We ran r²SCAN+rVV10 and r²SCAN on Ca<sub>2</sub>Ba<sub>2</sub>As<sub>2</sub>O [I4/mmm, No. 139] and found that its mean longitudinal polar phonon is 28 meV.
When LaCN<sub>2</sub>F [Cmcm, No. 63] is calculated with r²SCAN, the mean longitudinal polar phonon is 50 meV.
When AgYBaTe<sub>2</sub>Se [Cmcm, No. 63] is calculated with r²SCAN+rVV10 and r²SCAN, the mean longitudinal polar phonon is 20 meV.
When Mg2SeS [P3m1] is calculated with r²SCAN, the mean longitudinal polar phonon is 47 meV.
We ran r²SCAN+rVV10 and r²SCAN on Ga<sub>2</sub>BaTe<sub>2</sub>Se<sub>2</sub> [Cccm, No. 66] and found that its mean longitudinal polar phonon is 20 meV.
We ran r²SCAN on TaMg<sub>2</sub>N<sub>3</sub> [C2/m, No. 12] and found that its mean longitudinal polar phonon is 78 meV.
When GeSi<sub>2</sub>As<sub>3</sub> [C2/m, No. 12] is calculated with r²SCAN+rVV10 and r²SCAN, the mean longitudinal polar phonon is 34 meV.
We ran r²SCAN+rVV10 and r²SCAN on molybdenum sulfide selenide [P-6m2, No. 187] and found that its mean longitudinal polar phonon is 38 meV.
We ran r²SCAN on molybdenum dinitride [P-6m2, No. 187] and found that its mean longitudinal polar phonon is 93 meV.